Calculated properties

[r2SCAN+rVV10] C₉H₂₅NOPbSi₂ (space group P-1): occupation n_6p per Pb atom = 1.1, normalized first moment of the occupied Pb 6p projected density of states about the VBM = -2.20 eV, occupation n_3p per Si atom = 1.4, normalized first moment of the occupied Si 3p projected density of states about the VBM = -3.05 eV, occupation n_2p per C atom = 3.4, normalized first moment of the occupied C 2p projected density of states about the VBM = -4.22 eV
[r²SCAN] MgGeTeO₆ (space group P4₂nm): magnetic moment per atom = 0.00 μ_B/atom
[r²SCAN] Pd₈InP₂ (space group C2/m): stiffness coefficient c46 = -7.3 GPa
[r²SCAN] AgCdVO₄ (space group Pnma): compression modulus = 105 GPa
[HSE] Y6PtI10 (space group P-1): calculated Eg^dir = 1.22 eV, calculated band gap with SOC = 1.05 eV, calculated lowest direct energy gap with spin–orbit effects = 1.13 eV
[HSE06 with spin–orbit coupling] Ag₂CdSiTe₄ (space group I-42m), hole transport: S (300 K, doping 1e+18 cm⁻³) = 384 uV/K, S (300 K, doping 1e+19 cm⁻³) = 215 uV/K, S (300 K, doping 1e+20 cm⁻³) = 104 uV/K, S (300 K, doping 1e+21 cm⁻³) = 46 uV/K
[r²SCAN] Sc₄MgPd₅ (space group P4/mmm): interband imaginary permittivity ε″ at 3 eV = 5.1, interband imaginary permittivity ε″ at 5 eV = 13
[r²SCAN] LiCuGa₂Se₄ (space group I-42m), [100] axis strained uniaxially by +1%: volume = 22.4 Å³ per atom
[r2SCAN with hybrid band edges] a-Al₀.₆Mg₀.₄O₀.₉₅N₀.₂₄/GaN heterojunction (remark: a learned potential made the glass): valence band discontinuity (barrier for holes from GaN into Al₀.₆Mg₀.₄O₀.₉₅N₀.₂₄) = 0.493 eV
[r²SCAN] Nb2VRu5B2 (space group P4/mbm): worst-axis ρ0λ = 79.4 ×10⁻¹⁶ Ω m²
[r2SCAN+rVV10] Cs₂LiNbS₄ (space group P-1): rms displacement of Nb along the a axis at 298 K = 0.116 angstrom, u_rms(Nb) along b at 298 K = 0.129 angstrom, rms displacement of Nb along c at 298 K = 0.118 angstrom, rms displacement of S along the a axis at 298 K = 0.156 angstrom, u_rms(S) along b at 298 K = 0.167 angstrom, rms displacement of S along c at 298 K = 0.153 angstrom
[r2SCAN+rVV10 shifted to the HSE06 gap] KMgPuCl₆ (space group P-31c): photon energy at which the direct absorption coefficient reaches 1 μm⁻¹ = 5.94 eV, calculated blueshift of the absorption onset from the bandgap = 2.31 eV, photon energy at which the direct absorption coefficient reaches 10 μm⁻¹ = 6.26 eV, α at 589 nm (direct transitions only) = 0.00 per μm, theoretical maximum power conversion efficiency of a 0.5 μm thick solar cell from direct absorption = 0.1 %
[r2SCAN shifted to the HSE06 gap] CsSO₃F (space group P2₁/c): long-wavelength refractive index = 1.52, high-frequency dielectric constant = 2.30, optical constant n at 589 nm = 1.53, long-wavelength refractive-index anisotropy = 0.030, birefringence at 589 nm = 0.031, νd = 83 [lab value: CsSO3F (phase not stated): refractive index 1.4755 (at 589 nm, in the basal plane)]
[r2SCAN+rVV10] C11H11BrO2S (space group Cc): formation energy = -0.14 eV/atom
[r2SCAN with spin–orbit coupling] YCuMnTe₃ (space group Cmcm): magnetocrystalline anisotropy constant = 0.43 MJ/m³, MAE = 0.46 meV per magnetic atom
[HSE] LiLa₂AuO₂S₂ (space group P-4m2) (remark: doubtful: it includes the strain energy of another functional's geometry): formation energy = -2.35 eV/atom